Calculated properties

With r²SCAN, we obtain for Ir2MnGa (space group P4/mmm) a plasma frequency ωp of 4.35 eV, a Fermi velocity vF (rms) of 4.89 ×10⁵ m/s, an electrical resistivity times electron MFP of 13.6 ×10⁻¹⁶ Ω m², a min. plasma freq. of 3.97 eV, a maximum Drude plasma frequency of 4.53 eV and a resistivity–mean free path product along the best axis of 12.8 ×10⁻¹⁶ Ω m².
With r²SCAN, we obtain for Hf2CrB6 (space group P6/mmm) a plasma frequency ωp of 3.28 eV, a Fermi velocity vF (rms) of 5.49 ×10⁵ m/s, an electrical resistivity times electron MFP of 26.6 ×10⁻¹⁶ Ω m², a min. plasma freq. of 3.22 eV, a maximum Drude plasma frequency of 3.40 eV and a resistivity–mean free path product along the best axis of 23.8 ×10⁻¹⁶ Ω m².
Calculations on tetragonal Ga2Ni9S2 (space group I-4m2, No. 119) with r²SCAN yield a plasma frequency ωp of 2.64 eV, a Fermi velocity vF (rms) of 2.32 ×10⁵ m/s, an electrical resistivity times electron MFP of 18.5 ×10⁻¹⁶ Ω m², a min. plasma freq. of 2.02 eV, a maximum Drude plasma frequency of 2.89 eV and a resistivity–mean free path product along the best axis of 15.5 ×10⁻¹⁶ Ω m².
Calculations on cubic Fe4MoMg (space group F-43m, No. 216) with r²SCAN yield a plasma frequency ωp of 3.17 eV, a Fermi velocity vF (rms) of 3.05 ×10⁵ m/s, an electrical resistivity times electron MFP of 16.0 ×10⁻¹⁶ Ω m² and a degree of transport spin polarisation of 26 %.
Calculations on La8Ru3Rh (space group Cm) with r²SCAN yield a plasma frequency ωp of 1.69 eV, a Fermi velocity vF (rms) of 2.30 ×10⁵ m/s, an electrical resistivity times electron MFP of 42.5 ×10⁻¹⁶ Ω m², a min. plasma freq. of 1.42 eV, a maximum Drude plasma frequency of 1.90 eV and a resistivity–mean free path product along the best axis of 36.9 ×10⁻¹⁶ Ω m².
Calculations on hexagonal In3Ni2Y3 (space group P-62m, No. 189) with r²SCAN yield a plasma frequency ωp of 3.58 eV, a Fermi velocity vF (rms) of 4.12 ×10⁵ m/s, an electrical resistivity times electron MFP of 17.6 ×10⁻¹⁶ Ω m², a min. plasma freq. of 2.66 eV, a maximum Drude plasma frequency of 4.92 eV and a resistivity–mean free path product along the best axis of 9.39 ×10⁻¹⁶ Ω m².
Calculations on rhombohedral Sc3Se4 (space group R-3m, No. 166) with r2SCAN+rVV10 yield a plasma frequency ωp of 2.45 eV, a Fermi velocity vF (rms) of 4.29 ×10⁵ m/s, an electrical resistivity times electron MFP of 35.6 ×10⁻¹⁶ Ω m², a min. plasma freq. of 0.71 eV, a maximum Drude plasma frequency of 2.96 eV and a resistivity–mean free path product along the best axis of 24.4 ×10⁻¹⁶ Ω m².
With r²SCAN, we obtain for Bi2MgO5 (space group Cmcm) a plasma frequency ωp of 2.95 eV, a Fermi velocity vF (rms) of 4.30 ×10⁵ m/s, an electrical resistivity times electron MFP of 25.6 ×10⁻¹⁶ Ω m², a min. plasma freq. of 0.79 eV, a maximum Drude plasma frequency of 4.48 eV and a resistivity–mean free path product along the best axis of 12.1 ×10⁻¹⁶ Ω m².
Calculations on monoclinic CuCoY2 (space group P21/m, No. 11) with r²SCAN yield a plasma frequency ωp of 2.17 eV, a Fermi velocity vF (rms) of 2.32 ×10⁵ m/s, an electrical resistivity times electron MFP of 27.3 ×10⁻¹⁶ Ω m², a min. plasma freq. of 1.91 eV, a maximum Drude plasma frequency of 2.30 eV and a resistivity–mean free path product along the best axis of 22.9 ×10⁻¹⁶ Ω m².
With r²SCAN, we obtain for tetragonal Zn2CaSr (space group P4/mmm, No. 123) a plasma frequency ωp of 5.32 eV, a Fermi velocity vF (rms) of 7.06 ×10⁵ m/s, an electrical resistivity times electron MFP of 13.2 ×10⁻¹⁶ Ω m², a min. plasma freq. of 5.22 eV, a maximum Drude plasma frequency of 5.36 eV and a resistivity–mean free path product along the best axis of 13.1 ×10⁻¹⁶ Ω m².
Calculations on orthorhombic IrPd2S2 (space group Ibam, No. 72) with r²SCAN yield a plasma frequency ωp of 3.14 eV, a Fermi velocity vF (rms) of 4.06 ×10⁵ m/s, an electrical resistivity times electron MFP of 21.4 ×10⁻¹⁶ Ω m², a min. plasma freq. of 3.08 eV, a maximum Drude plasma frequency of 3.23 eV and a resistivity–mean free path product along the best axis of 19.3 ×10⁻¹⁶ Ω m².
With r²SCAN, we obtain for orthorhombic VTaHf2Ge2 (space group Immm, No. 71) a plasma frequency ωp of 4.08 eV, a Fermi velocity vF (rms) of 5.18 ×10⁵ m/s, an electrical resistivity times electron MFP of 16.1 ×10⁻¹⁶ Ω m², a min. plasma freq. of 3.43 eV, a maximum Drude plasma frequency of 4.60 eV and a resistivity–mean free path product along the best axis of 13.3 ×10⁻¹⁶ Ω m².
Calculations on tetragonal RhGeRuO6 (space group P42nm, No. 102) with r²SCAN yield a plasma frequency ωp of 0.82 eV, a Fermi velocity vF (rms) of 1.28 ×10⁵ m/s, an electrical resistivity times electron MFP of 99.4 ×10⁻¹⁶ Ω m², a min. plasma freq. of 0.69 eV, a maximum Drude plasma frequency of 0.87 eV and a resistivity–mean free path product along the best axis of 91.5 ×10⁻¹⁶ Ω m².
With r²SCAN, we obtain for cubic PdYbSb (space group F-43m, No. 216) a plasma frequency ωp of 3.40 eV, a Fermi velocity vF (rms) of 1.81 ×10⁵ m/s, an electrical resistivity times electron MFP of 16.7 ×10⁻¹⁶ Ω m² and a degree of transport spin polarisation of 29 %.
Calculations on orthorhombic IrNiYb (space group Imma, No. 74) with r²SCAN yield a plasma frequency ωp of 3.10 eV, a Fermi velocity vF (rms) of 1.69 ×10⁵ m/s, an electrical resistivity times electron MFP of 12.0 ×10⁻¹⁶ Ω m², a min. plasma freq. of 2.73 eV, a maximum Drude plasma frequency of 3.62 eV and a resistivity–mean free path product along the best axis of 10.2 ×10⁻¹⁶ Ω m².
Calculations on Ag2NiBr6 (space group P21/c) with r2SCAN+U+rVV10 yield a plasma frequency ωp of 1.11 eV, a Fermi velocity vF (rms) of 1.88 ×10⁵ m/s, an electrical resistivity times electron MFP of 81.8 ×10⁻¹⁶ Ω m², a min. plasma freq. of 0.55 eV, a maximum Drude plasma frequency of 1.50 eV and a resistivity–mean free path product along the best axis of 48.5 ×10⁻¹⁶ Ω m².
With r²SCAN, we obtain for monoclinic IrTa2Si2 (space group C2/m, No. 12) a plasma frequency ωp of 2.60 eV, a Fermi velocity vF (rms) of 3.80 ×10⁵ m/s, an electrical resistivity times electron MFP of 29.6 ×10⁻¹⁶ Ω m², a min. plasma freq. of 2.41 eV, a maximum Drude plasma frequency of 2.77 eV and a resistivity–mean free path product along the best axis of 26.7 ×10⁻¹⁶ Ω m².
Calculations on rhombohedral Co3Ti (space group R-3m, No. 166) with r²SCAN yield a plasma frequency ωp of 3.08 eV, a Fermi velocity vF (rms) of 2.29 ×10⁵ m/s, an electrical resistivity times electron MFP of 16.1 ×10⁻¹⁶ Ω m², a min. plasma freq. of 3.06 eV, a maximum Drude plasma frequency of 3.11 eV and a resistivity–mean free path product along the best axis of 16.1 ×10⁻¹⁶ Ω m².
With r²SCAN, we obtain for hexagonal GaZr6P2 (space group P-62m, No. 189) a plasma frequency ωp of 2.36 eV, a Fermi velocity vF (rms) of 4.09 ×10⁵ m/s, an electrical resistivity times electron MFP of 36.9 ×10⁻¹⁶ Ω m², a min. plasma freq. of 1.68 eV, a maximum Drude plasma frequency of 3.33 eV and a resistivity–mean free path product along the best axis of 19.3 ×10⁻¹⁶ Ω m².
Calculations on NbNi4Al5 (space group P4/mmm) with r²SCAN yield a plasma frequency ωp of 4.72 eV, a Fermi velocity vF (rms) of 5.43 ×10⁵ m/s, an electrical resistivity times electron MFP of 12.6 ×10⁻¹⁶ Ω m², a min. plasma freq. of 3.65 eV, a maximum Drude plasma frequency of 5.18 eV and a resistivity–mean free path product along the best axis of 10.6 ×10⁻¹⁶ Ω m².
Calculations on Y2AlGe6 (space group C2/m) with r²SCAN yield a plasma frequency ωp of 3.19 eV, a Fermi velocity vF (rms) of 5.74 ×10⁵ m/s, an electrical resistivity times electron MFP of 30.7 ×10⁻¹⁶ Ω m², a min. plasma freq. of 2.15 eV, a maximum Drude plasma frequency of 3.72 eV and a resistivity–mean free path product along the best axis of 23.5 ×10⁻¹⁶ Ω m².
With r²SCAN, we obtain for monoclinic AgSc6C3 (space group P21/m, No. 11) a plasma frequency ωp of 1.60 eV, a Fermi velocity vF (rms) of 1.57 ×10⁵ m/s, an electrical resistivity times electron MFP of 35.1 ×10⁻¹⁶ Ω m², a min. plasma freq. of 0.87 eV, a maximum Drude plasma frequency of 2.24 eV and a resistivity–mean free path product along the best axis of 21.7 ×10⁻¹⁶ Ω m².
With r²SCAN, we obtain for HfGa3 (space group I4/mmm) a plasma frequency ωp of 5.04 eV, a Fermi velocity vF (rms) of 8.49 ×10⁵ m/s, an electrical resistivity times electron MFP of 17.9 ×10⁻¹⁶ Ω m², a min. plasma freq. of 3.94 eV, a maximum Drude plasma frequency of 5.51 eV and a resistivity–mean free path product along the best axis of 15.3 ×10⁻¹⁶ Ω m².
Calculations on monoclinic Ga3Zr4Sc2C3 (space group C2/c, No. 15) with r²SCAN yield a plasma frequency ωp of 2.74 eV, a Fermi velocity vF (rms) of 3.90 ×10⁵ m/s, an electrical resistivity times electron MFP of 26.0 ×10⁻¹⁶ Ω m², a min. plasma freq. of 1.55 eV, a maximum Drude plasma frequency of 3.26 eV and a resistivity–mean free path product along the best axis of 18.7 ×10⁻¹⁶ Ω m².
With r²SCAN, we obtain for rhombohedral Ir2La3 (space group R-3c, No. 167) a plasma frequency ωp of 2.64 eV, a Fermi velocity vF (rms) of 4.42 ×10⁵ m/s, an electrical resistivity times electron MFP of 32.5 ×10⁻¹⁶ Ω m², a min. plasma freq. of 2.52 eV, a maximum Drude plasma frequency of 2.88 eV and a resistivity–mean free path product along the best axis of 28.8 ×10⁻¹⁶ Ω m².
With r²SCAN, we obtain for tetragonal PdRu2Nb (space group P4/mmm, No. 123) a plasma frequency ωp of 6.23 eV, a Fermi velocity vF (rms) of 5.62 ×10⁵ m/s, an electrical resistivity times electron MFP of 7.83 ×10⁻¹⁶ Ω m², a min. plasma freq. of 5.82 eV, a maximum Drude plasma frequency of 6.43 eV and a resistivity–mean free path product along the best axis of 7.33 ×10⁻¹⁶ Ω m².
With r²SCAN, we obtain for tetragonal ZnRuCa2N (space group P4/mmm, No. 123) a plasma frequency ωp of 4.40 eV, a Fermi velocity vF (rms) of 5.60 ×10⁵ m/s, an electrical resistivity times electron MFP of 15.3 ×10⁻¹⁶ Ω m², a min. plasma freq. of 3.21 eV, a maximum Drude plasma frequency of 6.12 eV and a resistivity–mean free path product along the best axis of 8.21 ×10⁻¹⁶ Ω m².
Calculations on Ti4VMn5 (space group P4/mmm) with r²SCAN yield a plasma frequency ωp of 4.25 eV, a Fermi velocity vF (rms) of 3.57 ×10⁵ m/s, an electrical resistivity times electron MFP of 10.5 ×10⁻¹⁶ Ω m², a min. plasma freq. of 3.24 eV, a maximum Drude plasma frequency of 4.67 eV and a resistivity–mean free path product along the best axis of 8.32 ×10⁻¹⁶ Ω m².
With r²SCAN, we obtain for tetragonal Rh9CoFe2 (space group P4/mmm, No. 123) a plasma frequency ωp of 4.29 eV, a Fermi velocity vF (rms) of 3.42 ×10⁵ m/s, an electrical resistivity times electron MFP of 10.1 ×10⁻¹⁶ Ω m², a min. plasma freq. of 3.18 eV, a maximum Drude plasma frequency of 4.75 eV and a resistivity–mean free path product along the best axis of 8.35 ×10⁻¹⁶ Ω m².
Calculations on rhombohedral Zn3Pd4Sc (space group R-3m, No. 166) with r²SCAN yield a plasma frequency ωp of 5.64 eV, a Fermi velocity vF (rms) of 6.20 ×10⁵ m/s, an electrical resistivity times electron MFP of 9.96 ×10⁻¹⁶ Ω m², a min. plasma freq. of 4.93 eV, a maximum Drude plasma frequency of 5.97 eV and a resistivity–mean free path product along the best axis of 9.07 ×10⁻¹⁶ Ω m².
Calculations on orthorhombic BiBa2As2 (space group Cmmm, No. 65) with r2SCAN+rVV10 yield a plasma frequency ωp of 3.22 eV, a Fermi velocity vF (rms) of 6.02 ×10⁵ m/s, an electrical resistivity times electron MFP of 31.3 ×10⁻¹⁶ Ω m², a min. plasma freq. of 2.76 eV, a maximum Drude plasma frequency of 3.88 eV and a resistivity–mean free path product along the best axis of 24.8 ×10⁻¹⁶ Ω m².
Calculations on monoclinic Cr3Cu3Li4Sb2O16 (space group Cm, No. 8) with r2SCAN+U yield a plasma frequency ωp of 0.47 eV, a Fermi velocity vF (rms) of 0.85 ×10⁵ m/s, an electrical resistivity times electron MFP of 211 ×10⁻¹⁶ Ω m², a min. plasma freq. of 0.34 eV, a maximum Drude plasma frequency of 0.54 eV and a resistivity–mean free path product along the best axis of 171 ×10⁻¹⁶ Ω m².